Calculated properties

MACE-MPA-0 (machine-learned potential) predicts that tetragonal CuAlO2 (space group #99) has a volume of the unit cell of 46.33 Å³ and a number of atoms in the cell of 4.

DFT-PBEsol gives monoclinic Ta2WMo2 (space group #12) a volume of the unit cell of 162.1 Å³, a number of atoms in the cell of 10 and a volume per atom of 16.21 Å³.

DFT-PBEsol predicts that Y4Sc5Zr2Rh9B16 (space group P6/mmm) has a volume of the unit cell of 446.0 Å³ and a number of formula units Z of 1.

r2SCAN+rVV10 gives monoclinic MgGeSbAsO8 (space group #8) a volume of the unit cell of 278.4 Å³ and a number of atoms in the cell of 24.

DFT-PBEsol gives orthorhombic B4NAsSb2 (space group #38) a volume of the unit cell of 218.6 Å³, a number of atoms in the cell of 16 and a volume per atom of 13.66 Å³.

hybrid DFT (HSE06) predicts that LaPtNiSn (space group R3m) has a volume of the unit cell (hexagonal axes) of 256.6 Å³ and a number of atoms in the cell of 12.

PET-MAD-S 1.6 (machine-learned potential) predicts that monoclinic AlBAs2 (space group #8) has a volume of the unit cell (Z = 6) of 464.9 Å³ and a volume per atom of 19.37 Å³.

DFT-PBE predicts that SrAs (space group P-62m) has a volume of the unit cell of 375.4 Å³, a number of atoms in the cell of 12 and a volume per atom of 31.28 Å³.